DFT results

At the r²SCAN+rVV10 level, Hf3Co2Si3 (space group Cmcm) shows a unit-cell volume (Z = 4) of 474.9 Å³.
According to DFT-r2SCAN, tetragonal RbLiTe (space group P4/nmm) has a unit-cell volume of 195.5 Å³, a number of atoms in the cell of 6 and a volume per atom of 32.59 Å³.
At the DFT-HSE06 level, Co4CuAgAl4 (space group Pm) (remark: doubtful: the cell isn't fully relaxed) shows a unit-cell volume of 136.0 Å³ and a number of atoms in the cell of 10.
According to DFT-PBE, orthorhombic ZrNb5N6 (space group Cmmm) has a unit-cell volume of 264.4 Å³, a number of formula units Z of 2 and a volume per atom of 11.02 Å³.
According to DFT-r2SCAN, rhombohedral Ag6SbPSe6 (space group R3) has a unit-cell volume (hexagonal axes) of 1026 Å³ and a number of formula units Z of 3.
At the r²SCAN+rVV10 level, orthorhombic Ru3S5F2 (space group Pca21) shows a unit-cell volume (80 atoms) of 1170 Å³.
According to DFT-r2SCAN, minium (lead(II,IV) oxide) has a unit-cell volume (Z = 4) of 527.2 Å³.
At the SevenNet-0 (machine-learned potential) level, monoclinic Na2Li3RuO4 (space group C2) shows a unit-cell volume of 240.0 Å³ and a number of atoms in the cell of 20.
At the DFT-PBEsol level, tetragonal MgBi2O6 (space group P42/mnm) shows a unit-cell volume (18 atoms) of 231.1 Å³.
At the r²SCAN+D3(BJ) level, orthorhombic C5H7Br2N5 (space group Pnma) shows a unit-cell volume of 881.6 Å³ and a number of formula units Z of 4.
According to DFT-r2SCAN, orthorhombic Sr4SeTe3 (space group Cmmm) has a unit-cell volume of 576.6 Å³ and a number of formula units Z of 2.
At the r²SCAN+rVV10 level, monoclinic CaAsS3 (space group C2/m) shows a unit-cell volume (Z = 4) of 504.4 Å³ and a volume per atom of 25.22 Å³.